According to r2SCAN+rVV10 with HSE06 band edges, the Se vacancy in ordered AgIn0.5Ga0.5TeSe (space group C2) has a number of singly occupied orbitals in the +2 charge state of 0.00, a number of singly occupied orbitals in the 0 charge state of 0.00 and a number of singly occupied orbitals in the -1 charge state of 1. According to DFT-r2SCAN, Ca2 P2 Pt1 (space group C2/m) has an imaginary part of the interband dielectric function at 3 eV of 7.6 and an imaginary part of the interband dielectric function at 5 eV of 7.1. According to MS1, Cl at the S position (next to 2 Cu and 2 Fe) in Cu1 Fe2 S3 (space group Pnma) (1 in 12) has a spin polarization near EF of 8.72 %, a net spin magnetization integrated over the cell of 3.43 μB and a highest spin moment of any atom of 1.700 μB. At the DFT-r2SCAN level, Cd1 F8 Li2 Np1 (space group I-4) shows a magnetic moment per atom of 0.25 Bohr magnetons per atom. According to DFT-HSE06, N7 Nb1 Ti4 Zr2 (space group Immm) has an E_form of -1.69 eV/atom. According to r2SCAN+rVV10, C8H18N4O3 (space group C2/c) has an average Bader volume of C of 6.8 Å^3, an average Bader volume of H of 5.5 Å^3, an average Bader volume of O of 15.8 Å^3 and an average Bader volume of N of 10.4 Å^3. According to DFT-r2SCAN, a disordered solid solution of Zn0.1Mg0.9SiAs2 (space group I-42d) has an average nearest-neighbor distance d(Mg–As) of 2.61 Å and an average nearest-neighbor distance d(Zn–As) of 2.50 Å. According to DFT-PBEsol, Bi1 Li1 S1 Se1 (space group R3m) (remark: doubtful: two programs disagree under PBEsol) has a harmonic average of the effective mass of holes over crystal directions of 1.041 m₀. According to DFT-r2SCAN, MgAl2O4 (magnesium aluminate) (space group P3m1) (at 600 K) has a phononic part of the thermal conductivity of 11 W/m·K, a monoisotopic lattice thermal conductivity of 12 W/m·K, a lattice thermal conductivity at a grain size of 100 nm of 8.2 W/m·K, a lattice thermal diffusivity (D_lat) of 2.9 mm²/s, a CV of 3.91 MJ/(m³ K) and a heat-capacity-weighted relative anharmonic linewidth (% of phonon frequency) of 2.0. At the r2SCAN+rVV10 level, Cd2 Hg1 Te3 (space group Cmc2_1) shows a Hg 5d electron count per atom (filled states) of 10, an occupied Hg 5d band centre relative to the VBM of -6.76 eV, a Cd 4d electron count per atom (filled states) of 10, an occupied Cd 4d band centre relative to the VBM of -8.47 eV, a Te 5s electron count per atom (filled states) of 1.9 and an occupied Te 5s band centre relative to the VBM of -11.02 eV. At the DFT-r2SCAN level, Eu2B5O9(OH)·H2O (space group P1) shows an E above hull of 7 meV atom⁻¹, a cohesive energy per atom of 5.98 eV/atom and a density of 4.30 g/cc. At the r2SCAN+U level, MnAlIrO6 (space group P-31c) shows an average Bader volume of Mn of 7.2 Å^3, an average Bader volume of Al of 3.1 Å^3, an average Bader volume of Ir of 10.8 Å^3 and an average Bader volume of O of 10.8 Å^3. According to DFT-r2SCAN, Mg6Ir2Cu (space group P-3m1) has a bare plasma frequency ωpl of 4.77 eV, a vF,rms of 5.91 ×10⁵ m/s, a product of resistivity and mean free path of 14.5 ×10⁻¹⁶ Ω m², an ωp,min of 4.28 eV, a largest principal plasma frequency of 5.00 eV and a resistivity–mean free path product along the best axis of 13.6 ×10⁻¹⁶ Ω m². At the r2SCAN+U+rVV10 level, Co1 I1 O2 Sb1 (space group P2_1/m) shows a CB effective mass me* at 7° from the a* direction of 3.6 m₀, an effective electron mass in the b direction of 13 m₀ and a conduction-band effective mass at 7° from the c axis of 15 m₀. At the DFT-r2SCAN level, Ac1 O6 Pu1 Zn1 (space group P312) shows an E above hull of 49 meV atom⁻¹, a cohesive energy per atom of 5.41 eV/atom, a density of 7.73 g/cc and a SOC-corrected formation energy of -2.670 eV/atom. At the DFT-PBEsol level, Ga4AlSb5 (space group R3m) shows a lowest q = 0 optical phonon frequency ν_opt (minus sign if imaginary) of 31.97 1/cm, a lattice thermal conductivity (κxx + κyy + κzz)/3 at room temperature of 25.67 W/m·K, a lattice thermal conductivity perpendicular to the c axis at room temperature of 27.63 W/m·K, a c-axis lattice thermal conductivity at room temperature of 21.76 W/m·K and a directionally averaged lattice thermal conductivity at room temperature without isotope scattering of 26.21 W/m·K. According to DFT-r2SCAN, Ga3 Zr1 (space group I4/mmm) has a zirconium 4d density of states at the Fermi energy per eV per zirconium atom of 0.59, a gallium 4s density of states at the Fermi energy per eV per gallium atom of 0.015 and a gallium 4p density of states at the Fermi energy per eV per gallium atom of 0.12. At the r2SCAN+rVV10 level, the (10-1) surface of Sb4As2Se3 (space group C2/m) shows a surface energy σ of 0.22 J/m^2. According to r2SCAN+rVV10, the 119Sn Mössbauer spectrum of Cd2Sn2AsP3 (space group C2) has a tin isomer shift referenced to SnO2 or CaSnO3 of 1.66 mm/s, a Sn quadrupole splitting of -0.05 mm/s, an electric field gradient Vzz at Sn of 0.57 ×10²¹ V/m² and a Sn quadrupolar asymmetry parameter ηQ of 0.38. According to DFT-r2SCAN, Mg1 S4 Ta2 (space group Imm2) has an electron band mass of 0.49 m₀. At the DFT-r2SCAN level, Ag1 Al6 Au12 (space group R-3) shows a cell volume per atom of 17.3 Å3/atom. According to DFT-r2SCAN, the (001) surface of ordered Cd0.2Zn0.8Se (space group I-4m2) (outermost layer half a layer of Zn, subsurface Se and Cd, from the bulk band edges) has a surface ionization energy of 5.56 eV. According to r2SCAN with HSE06 band edges, the Mo vacancy in Mg3 Mo1 N4 (space group Pmn2_1) (remark: further charges may be stable) has an acceptor ionization energy (0/-) of 3.29 eV, an E_CBM - E(0/-) of 0.96 eV, an E(-/2-) - E_VBM of 3.76 eV and an E_CBM - E(-/2-) of 0.50 eV. At the DFT-PBEsol level, ordered K0.5Rb0.5AgO2 (space group Amm2) shows a lowest q = 0 optical phonon frequency ν_opt (minus sign if imaginary) of 72.53 1/cm, an average ε∞ of 3.944 and a zero-frequency electronic refractive index (directional average) of 1.986.